[derived from perturbation theory for the dielectric response (r2SCAN)] ZrTi2S6 in P21/m: largest principal refractive index = 3.89, largest principal Born charge of Zr = 8.92 e
[derived from perturbation theory for the dielectric response (r2SCAN)] LiHg2InTe4 in I-42m: largest principal refractive index = 3.02, mean Born charge of In = 2.77 e
[derived from perturbation theory for the dielectric response (r2SCAN)] InZn₂NaTe₄ in I4̄2m: largest principal refractive index = 2.70, mean Born charge of In = 2.69 e
[derived from perturbation theory for the dielectric response (r2SCAN)] Bi₂Pb₃Se₆ in R3̄m: largest principal refractive index = 4.28, mean Born charge of Pb = 4.50 e
[derived from perturbation theory for the dielectric response (r2SCAN)] tungsten oxytrichloride in Imm2: largest principal refractive index = 2.33, largest principal Born charge of W = 9.43 e
[derived from perturbation theory for the dielectric response (r2SCAN)] In₅TlS₆ in P2₁/m: largest principal refractive index = 2.82, mean Born charge of In = 2.80 e
[derived from perturbation theory for the dielectric response (r2SCAN)] TlRbSb₂Te₄ in C2: largest principal refractive index = 3.90, mean Born charge of Sb = 3.31 e
[derived from perturbation theory for the dielectric response (r2SCAN)] alpha-bismuth telluride: largest principal refractive index = 5.23, mean Born charge of Bi = 5.96 e
[derived from perturbation theory for the dielectric response (r2SCAN)] BiYPbSe₄ in P2/m: largest principal refractive index = 3.78, mean Born charge of Pb = 5.62 e